formula, space group, system, functional, remark, result
Bi3SbS2Te3Se, Cm, -, rev-vdW-DF2, -, mean atomic volume 30.4 Å^3/atom
LuScW2N6, Pc, -, r²SCAN, -, mean atomic volume 11.3 Å^3/atom
6R-plumbous iodide, R-3m, "2D slab, 3 layers thick", LDA, -, cleavage energy 0.12 J/m²
Mn3Se2S4, P3m1, -, r²SCAN+rVV10, -, mean atomic volume 19.2 Å^3/atom
CaCuO2, P4/mmm, at 10 GPa, PET-OMAD-S (machine-learned potential), -, mean atomic volume 10.7 Å^3/atom
BaLaCoPtO6, R-3, -, r²SCAN+U, -, enthalpy of formation -2.14 eV per atom
KReP2, P63/mmc, -, derived from G0W0 from r²SCAN, -, computed Eg^G₀W₀ 1.05 eV
ordered PbSe0.25S0.75, Pm-3m, -, SCAN, doubtful: it includes the strain energy of another functional's geometry, enthalpy of mixing ΔH_mix from the Fm-3m end members PbSe and PbS 9.842 meV per atom
CaAuAs, P6_3/mmc, -, r²SCAN, -, enthalpy of formation -0.99 eV per atom
InSbTe3, R3m, "Br_{Te} (next to 3 Sb), 16.7% Br substitution", LDA, -, average DOS within approximately ±0.4 eV of the Fermi level 0.315 states/eV per atom
RbAsH2, Pc, -, r²SCAN, -, formation energy with respect to competing phases 6 meV per atom
beta-MgPd3, Pm-3m, -, r²SCAN, -, theoretical density 9.39 g cm⁻³; formation energy with respect to competing phases 8 meV per atom; cohesive energy (E_coh) 3.97 eV per atom; density of states at the Fermi level 0.91 per eV per atom
Rb2Pt3Te4, Fmmm, -, "r²SCAN+rVV10, averaged at 300 K", -, ⟨mh*⟩ 0.53 mₑ
BaRh6As4, I4/mmm, -, r²SCAN, -, theoretical density 8.82 g cm⁻³; cohesive energy (E_coh) 4.91 eV per atom; density of states at the Fermi level 0.31 per eV per atom
Zr3TiN4, P4/mmm, "Hf substituting for Zr (site 1 of 2), under +0.75% of biaxial strain in the (001) plane, 1 in 12", PW91, doubtful: it includes the strain energy of another functional's geometry, substitution energy 0.06 eV
ordered GaTe0.5Se0.5, -, "Sb_{Te} in a sheet, doped with 11.1% antimony, biaxially strained in-plane by +0.5%", PBE, -, thickness between the outermost atoms 5.177 Å; ⟨d⟩ from the doped site to its 3 NNs 2.677 Å; change in the in-plane area per atom 0.000 %